- non-crystalline Ge24As12Te64: r2SCAN+rVV10 (remark: a learned potential made the glass; this method failed its lab check; its conductivities tend to be low) Allen-Feldman thermal conductivity at 100 K 0.126 W/(m K), Allen-Feldman thermal conductivity at 150 K 0.131 W/(m K), Allen-Feldman thermal conductivity at 200 K 0.132 W/(m K), Allen-Feldman thermal conductivity at 250 K 0.133 W/(m K), Allen-Feldman thermal conductivity at 400 K 0.134 W/(m K), Allen-Feldman thermal conductivity at 500 K 0.134 W/(m K)
- non-crystalline 72.6SiO2·19.1K2O·8.3P2O5: r2SCAN+rVV10 (remark: a learned potential made the glass; this method failed its lab check; its conductivities tend to be low) Allen-Feldman thermal conductivity at 600 K 0.698 W/(m K)
- non-crystalline 91.9HfO2·8.1Y2O3: r2SCAN+rVV10 (remark: a learned potential made the glass; this method failed its lab check; its conductivities tend to be low) Allen-Feldman thermal conductivity at 100 K 0.425 W/(m K), Allen-Feldman thermal conductivity at 150 K 0.585 W/(m K), Allen-Feldman thermal conductivity at 200 K 0.705 W/(m K), Allen-Feldman thermal conductivity at 250 K 0.791 W/(m K), Allen-Feldman thermal conductivity at 400 K 0.929 W/(m K), Allen-Feldman thermal conductivity at 500 K 0.971 W/(m K)
- non-crystalline 90HfO2·5GeO2·5TeO2: r2SCAN+rVV10 (remark: a learned potential made the glass; this method failed its lab check; its conductivities tend to be low) Allen-Feldman thermal conductivity at 600 K 0.962 W/(m K)
- non-crystalline 24.2Nb2O5·46SiO2·29.8GeO2: r2SCAN+rVV10 (remark: a learned potential made the glass; the cells have voids; this method failed its lab check; its conductivities tend to be low) Allen-Feldman thermal conductivity at 100 K 0.358 W/(m K), Allen-Feldman thermal conductivity at 150 K 0.468 W/(m K), Allen-Feldman thermal conductivity at 200 K 0.539 W/(m K), Allen-Feldman thermal conductivity at 250 K 0.590 W/(m K), Allen-Feldman thermal conductivity at 400 K 0.681 W/(m K), Allen-Feldman thermal conductivity at 500 K 0.713 W/(m K)
- amorphous Sn34Ga28Zn26Si12 oxide: r2SCAN+rVV10 (remark: a learned potential made the glass; this method failed its lab check; its conductivities tend to be low) Allen-Feldman thermal conductivity at 600 K 0.853 W/(m K)
- non-crystalline 68.2HfO2·9.1Al2O3·18.2ZrO2·4.5Ta2O5: r2SCAN+rVV10 (remark: a learned potential made the glass; this method failed its lab check; its conductivities tend to be low) Allen-Feldman thermal conductivity at 600 K 1.01 W/(m K)
- amorphous C85B10Si5 at 3.046 g/cm³: r2SCAN+rVV10 (remark: a learned potential made the glass; this method failed its lab check; its conductivities tend to be low) Allen-Feldman thermal conductivity at 600 K 2.93 W/(m K)
- non-crystalline 83HfO2·17WO3: r2SCAN+rVV10 (remark: a learned potential made the glass; this method failed its lab check; its conductivities tend to be low) Allen-Feldman thermal conductivity at 600 K 0.839 W/(m K)
- non-crystalline Al0.65Si0.35O1.218N0.305: r2SCAN+rVV10 (remark: a learned potential made the glass; this method failed its lab check; its conductivities tend to be low) Allen-Feldman thermal conductivity at 100 K 0.511 W/(m K), Allen-Feldman thermal conductivity at 150 K 0.803 W/(m K), Allen-Feldman thermal conductivity at 200 K 1.03 W/(m K), Allen-Feldman thermal conductivity at 250 K 1.19 W/(m K), Allen-Feldman thermal conductivity at 400 K 1.47 W/(m K), Allen-Feldman thermal conductivity at 500 K 1.57 W/(m K)
- amorphous Sb45Te55: r2SCAN+rVV10 (remark: a learned potential made the glass; this method failed its lab check; its conductivities tend to be low) Allen-Feldman thermal conductivity at 600 K 0.163 W/(m K)
- amorphous As31Sb26S25Se18: r2SCAN+rVV10 (remark: a learned potential made the glass; this method failed its lab check; its conductivities tend to be low) Allen-Feldman thermal conductivity at 600 K 0.160 W/(m K)
- non-crystalline Si39Sb19Te11Se31: r2SCAN+rVV10 (remark: a learned potential made the glass; this method failed its lab check; its conductivities tend to be low) Allen-Feldman thermal conductivity at 600 K 0.159 W/(m K)
- non-crystalline 53.6La2O3·28.2Ta2O5·9.1ZrO2·9.1TeO2: r2SCAN+rVV10 (remark: a learned potential made the glass; this method failed its lab check; its conductivities tend to be low) Allen-Feldman thermal conductivity at 100 K 0.382 W/(m K), Allen-Feldman thermal conductivity at 150 K 0.503 W/(m K), Allen-Feldman thermal conductivity at 200 K 0.587 W/(m K), Allen-Feldman thermal conductivity at 250 K 0.646 W/(m K), Allen-Feldman thermal conductivity at 400 K 0.738 W/(m K), Allen-Feldman thermal conductivity at 500 K 0.765 W/(m K)
- non-crystalline In20Ge10As6Se64: r2SCAN+rVV10 (remark: a learned potential made the glass; this method failed its lab check; its conductivities tend to be low) Allen-Feldman thermal conductivity at 100 K 0.154 W/(m K), Allen-Feldman thermal conductivity at 150 K 0.165 W/(m K), Allen-Feldman thermal conductivity at 200 K 0.169 W/(m K), Allen-Feldman thermal conductivity at 250 K 0.171 W/(m K), Allen-Feldman thermal conductivity at 400 K 0.174 W/(m K), Allen-Feldman thermal conductivity at 500 K 0.175 W/(m K)
- amorphous Ta54Mg37Hf9 oxide: r2SCAN+rVV10 (remark: a learned potential made the glass; this method failed its lab check; its conductivities tend to be low) Allen-Feldman thermal conductivity at 600 K 0.932 W/(m K)
- non-crystalline 57.3Al2O3·29.1HfO2·13.7La2O3: r2SCAN+rVV10 (remark: a learned potential made the glass; this method failed its lab check; its conductivities tend to be low) Allen-Feldman thermal conductivity at 600 K 1.13 W/(m K)
- non-crystalline 46.2Ta2O5·24.8Y2O3·29.1ZrO2: r2SCAN+rVV10 (remark: a learned potential made the glass; this method failed its lab check; its conductivities tend to be low) Allen-Feldman thermal conductivity at 600 K 0.947 W/(m K)
- non-crystalline Ge27As23Se31S19: r2SCAN+rVV10 (remark: a learned potential made the glass; this method failed its lab check; its conductivities tend to be low) Allen-Feldman thermal conductivity at 100 K 0.146 W/(m K), Allen-Feldman thermal conductivity at 150 K 0.157 W/(m K), Allen-Feldman thermal conductivity at 200 K 0.162 W/(m K), Allen-Feldman thermal conductivity at 250 K 0.165 W/(m K), Allen-Feldman thermal conductivity at 400 K 0.168 W/(m K), Allen-Feldman thermal conductivity at 500 K 0.168 W/(m K)
- non-crystalline 22.7Lu2O3·41.7HfO2·35.6TiO2: r2SCAN+rVV10 (remark: a learned potential made the glass; this method failed its lab check; its conductivities tend to be low) Allen-Feldman thermal conductivity at 100 K 0.372 W/(m K), Allen-Feldman thermal conductivity at 150 K 0.512 W/(m K), Allen-Feldman thermal conductivity at 200 K 0.620 W/(m K), Allen-Feldman thermal conductivity at 250 K 0.700 W/(m K), Allen-Feldman thermal conductivity at 400 K 0.832 W/(m K), Allen-Feldman thermal conductivity at 500 K 0.874 W/(m K)
- non-crystalline 84.4HfO2·9.8Nb2O5·5.8La2O3: r2SCAN+rVV10 (remark: a learned potential made the glass; this method failed its lab check; its conductivities tend to be low) Allen-Feldman thermal conductivity at 600 K 0.947 W/(m K)
- non-crystalline 64.4SnO2·13Ga2O3·22.6GeO2: r2SCAN+rVV10 (remark: a learned potential made the glass; this method failed its lab check; its conductivities tend to be low) Allen-Feldman thermal conductivity at 600 K 0.879 W/(m K)
- amorphous Sb45Ge6Se49: r2SCAN+rVV10 (remark: a learned potential made the glass; this method failed its lab check; its conductivities tend to be low) Allen-Feldman thermal conductivity at 100 K 0.145 W/(m K), Allen-Feldman thermal conductivity at 150 K 0.153 W/(m K), Allen-Feldman thermal conductivity at 200 K 0.156 W/(m K), Allen-Feldman thermal conductivity at 250 K 0.158 W/(m K), Allen-Feldman thermal conductivity at 400 K 0.159 W/(m K), Allen-Feldman thermal conductivity at 500 K 0.160 W/(m K)
- non-crystalline Si66N34 (mass density 2.551 g cm⁻³): r2SCAN+rVV10 (remark: a learned potential made the glass; this method failed its lab check; its conductivities tend to be low) Allen-Feldman thermal conductivity at 600 K 1.03 W/(m K)